| crystal | space group | case | functional | ΔH_f [eV atom⁻¹] | expt. |
|---|---|---|---|---|---|
| ordered Na0.25Li0.75F | No. 166 | - | DFT-r2SCAN | -3.08 | - |
| CeNiB4 | No. 65 | - | DFT-r2SCAN | -0.49 | - |
| SrAl2ZrO6 | No. 155 | - | DFT-PBEsol | -3.13 | - |
| VMoN2 | No. 187 | - | PET-OMAD-S (machine-learned potential) | -0.96 | - |
| LiLu4GaS8 | F-43m | - | PET-OMat-S (machine-learned potential) | -1.73 | - |
| NaGeAsS | No. 156 | - | DFT-r2SCAN | -0.54 | - |
| HfZrCu2P2 | No. 164 | - | DFT-r2SCAN | -0.86 | - |
| YAuO2(SeO4) | No. 2 | - | r2SCAN+rVV10 | -1.47 | - |
| ZrSnSe2S2 | No. 8 | 1 + 1 superlattice | r2SCAN+D3(BJ) | -1.05 | - |
| TlCu2InSe4 | No. 82 | - | r2SCAN+rVV10 | -0.41 | - |
| CaTi2O5 | No. 12 | - | DFT-PBEsol | -3.18 | - |
| TaNb2CN2 | No. 187 | - | DFT-PBE | -0.88 | - |
| AlScIn2N4 | R3m | - | PET-OMat-S+D3(BJ) (machine-learned potential) | -0.73 | - |
| K2BeZnP2 | Pmmn | - | DFT-HSE06 | -0.50 | - |
| ZnMn(CO3)2 | No. 148 | - | r2SCAN+U | -1.76 | - |
| cadmium bromide | No. 164 | - | DFT (LDA) | -1.35 | CdBr2 (R-3m): formation enthalpy = -314.6 kJ/mol (298 K) |